{"formula": "Ni₃MnO₄", "sg": "Cmmm, no. 65", "xc": "a learned potential, quasi-harmonic to first order, at constant pressure, on a structure that the potential relaxed and DFT didn't", "heat capacity at constant pressure at 300 K by a learned potential [J/(mol K)]": 166.4}
{"formula": "LiAuTe", "sg": "F4̄3m, no. 216", "xc": "a learned potential, quasi-harmonic to first order, at constant pressure, on a structure that the potential relaxed and DFT didn't", "heat capacity at constant pressure at 300 K by a learned potential [J/(mol K)]": 74.1}
{"formula": "Hf₃W₂Ga₃H", "sg": "P6₃/mcm, no. 193", "xc": "a learned potential, quasi-harmonic to first order, at constant pressure, on a structure that the potential relaxed and DFT didn't", "heat capacity at constant pressure at 300 K by a learned potential [J/(mol K)]": 208.8}
{"formula": "Na2CdSnSe4", "sg": "P2/m", "xc": "PET-OMAD, quasi-harmonic to first order, at constant pressure (on a structure that the potential relaxed and DFT didn't)", "heat capacity at constant pressure at 300 K by a learned potential [J/(mol K)]": 199.2}